First-principles data

| compound | symmetry | case | functional | result |
|---|---|---|---|---|
| ZnGa2Te3Se | P1, No. 1 | electrons | HSE06 with spin–orbit coupling | highest power factor normalised by the relaxation time at 300 K with a Seebeck coefficient of magnitude no less than 100 microvolts per K 2.2 ×10¹⁰ W/(m K² s); highest power factor normalised by the relaxation time at 600 K with a Seebeck coefficient of magnitude no less than 100 microvolts per K 24 ×10¹⁰ W/(m K² s) |
| Sr2CaSi2 | P4/mbm, No. 127 | - | r²SCAN | net spin moment 0.06 μ_B/atom |
| NiPd9Pt2 | P4/mmm, No. 123 | - | r²SCAN | magnitude of m_s(Ni) with SOC 1.15 μB; magnitude of m_s(Pt) with SOC 0.32 μB; total spin moment M_spin with spin–orbit coupling (SOC) 4.58 μB per formula unit |
| C16H17NO5S | P-1, No. 2 | - | r2SCAN+rVV10 | average QTAIM charge of C 0.30 e; average QTAIM charge of H 0.06 e; average QTAIM charge of O -1.20 e; average QTAIM charge of N -1.22 e; average QTAIM charge of S 1.43 e |